We ran r2SCAN on tetragonal Y$_{2}$Au$_{3}$GaAl$_{4}$ (space group P-4m2) and found that its resistivity rise at 300 K is 0.36 % per K, its resistivity at 77 K is 3.3 μΩ cm, its resistivity of 8nm wire along best of three axes at 300 K is 30 μΩ cm, its current weighted mean free path at 300 K is 8.7 nm, its Drude lifetime at 300 K is 10 fs and its electronic thermal conductivity by Wiedemann Franz at 300 K is 41 W/(m K).
We ran r2SCAN on trigonal Ag$_{3}$O (space group P-31m) and found that its resistivity rise at 300 K is 0.38 % per K, its resistivity at 77 K is 8.4 μΩ cm, its resistivity of 8nm wire along best of three axes at 300 K is 110 μΩ cm, its current weighted mean free path at 300 K is 14 nm, its Drude lifetime at 300 K is 28 fs and its electronic thermal conductivity by Wiedemann Franz at 300 K is 13 W/(m K).
We ran r2SCAN on hexagonal WRu$_{3}$ (space group P6$_{3}$/mmc) and found that its resistivity rise at 300 K is 0.36 % per K, its resistivity at 77 K is 4.2 μΩ cm, its resistivity of 8nm wire along best of three axes at 300 K is 25 μΩ cm, its current weighted mean free path at 300 K is 3.5 nm, its Drude lifetime at 300 K is 5.4 fs and its electronic thermal conductivity by Wiedemann Franz at 300 K is 26 W/(m K).
When Y4Rh7Sn6 (space group Im-3m) is calculated with r2SCAN, the resistivity rise at 300 K is 0.35 % per K, the resistivity at 77 K is 7.0 μΩ cm, the resistivity of 8nm wire along best of three axes at 300 K is 61 μΩ cm, the current weighted mean free path at 300 K is 6.7 nm, the Drude lifetime at 300 K is 15 fs and the electronic thermal conductivity by Wiedemann Franz at 300 K is 19 W/(m K).
When orthorhombic CaPtIn$_{2}$ (space group Cmcm) is calculated with PBEsol with spin–orbit coupling, the resistivity rise at 300 K is 0.35 % per K, the resistivity at 77 K is 3.2 μΩ cm, the resistivity of 8nm wire along best of three axes at 300 K is 29 μΩ cm, the current weighted mean free path at 300 K is 11 nm, the Drude lifetime at 300 K is 15 fs and the electronic thermal conductivity by Wiedemann Franz at 300 K is 45 W/(m K).
When NaCl-type ScSb is calculated with r2SCAN, the resistivity rise at 300 K is 0.37 % per K, the resistivity at 77 K is 2.2 μΩ cm, the resistivity of 8nm wire along best of three axes at 300 K is 64 μΩ cm, the current weighted mean free path at 300 K is 31 nm, the Drude lifetime at 300 K is 42 fs and the electronic thermal conductivity by Wiedemann Franz at 300 K is 44 W/(m K).
When Pd$_3$ErS$_4$ (space group Pm$\bar{3}$n, no. 223) is calculated with r2SCAN, the resistivity rise at 300 K is 0.36 % per K, the resistivity at 77 K is 17 μΩ cm, the resistivity of 8nm wire along best of three axes at 300 K is 120 μΩ cm, the current weighted mean free path at 300 K is 3.8 nm, the Drude lifetime at 300 K is 7.6 fs and the electronic thermal conductivity by Wiedemann Franz at 300 K is 7.5 W/(m K).
We ran PBEsol with spin–orbit coupling on hexagonal Sc$_{3}$IrZn$_{3}$Ge$_{2}$ (space group P-62m) and found that its resistivity rise at 300 K is 0.36 % per K, its resistivity at 77 K is 8.4 μΩ cm, its resistivity of 8nm wire along best of three axes at 300 K is 73 μΩ cm, its current weighted mean free path at 300 K is 4.9 nm, its Drude lifetime at 300 K is 10 fs and its electronic thermal conductivity by Wiedemann Franz at 300 K is 14 W/(m K).
We ran r2SCAN on orthorhombic Zr$_{3}$NiO (space group Cmcm) and found that its resistivity rise at 300 K is 0.36 % per K, its resistivity at 77 K is 11 μΩ cm, its resistivity of 8nm wire along best of three axes at 300 K is 62 μΩ cm, its current weighted mean free path at 300 K is 2.7 nm, its Drude lifetime at 300 K is 6.6 fs and its electronic thermal conductivity by Wiedemann Franz at 300 K is 11 W/(m K).
We ran r2SCAN on cubic Zr$_{6}$Pt$_{7}$Al$_{16}$ (space group Fm-3m) and found that its resistivity rise at 300 K is 0.37 % per K, its resistivity at 77 K is 11 μΩ cm, its resistivity of 8nm wire along best of three axes at 300 K is 110 μΩ cm, its current weighted mean free path at 300 K is 6.1 nm, its Drude lifetime at 300 K is 9.8 fs and its electronic thermal conductivity by Wiedemann Franz at 300 K is 11 W/(m K).
We ran r2SCAN on rhombohedral Zr$_{2}$GaC (space group R-3m) and found that its resistivity rise at 300 K is 0.38 % per K, its resistivity at 77 K is 3.7 μΩ cm, its resistivity of 8nm wire along best of three axes at 300 K is 30 μΩ cm, its current weighted mean free path at 300 K is 7.9 nm, its Drude lifetime at 300 K is 12 fs and its electronic thermal conductivity by Wiedemann Franz at 300 K is 32 W/(m K).
When hexagonal WRh$_{3}$ (space group P6$_{3}$/mmc) is calculated with r2SCAN, the resistivity rise at 300 K is 0.37 % per K, the resistivity at 77 K is 2.7 μΩ cm, the resistivity of 8nm wire along best of three axes at 300 K is 25 μΩ cm, the current weighted mean free path at 300 K is 6.5 nm, the Drude lifetime at 300 K is 11 fs and the electronic thermal conductivity by Wiedemann Franz at 300 K is 34 W/(m K).